| Crystal | Symmetry | System | Functional | Remark | Result |
|---|---|---|---|---|---|
| Ti<sub>4</sub>ZnPd | Cmmm | - | r²SCAN | - | lowest optical-branch frequency at the BZ center (negative for an imaginary mode) 62.52 cm⁻¹ |
| WSi<sub>2</sub>(001) grown on CdZnTe<sub>2</sub>(001) [zincblende (100)] | - | - | r2SCAN+rVV10 | this method failed a lab check: work of separation | work of separation (WoS) 1.21 J/m^2 |
| Hf<sub>3</sub>N<sub>4</sub> | C2/m | N self-interstitial, under the most favorable growth conditions for the defect | r2SCAN with HSE06 band edges | further charges may be stable | defect formation energy E^f for a mid-gap Fermi level 3.46 eV |
| KCuCrCl<sub>6</sub> | C2 | - | r2SCAN+U+rVV10 | - | formation enthalpy -1.37 eV per atom |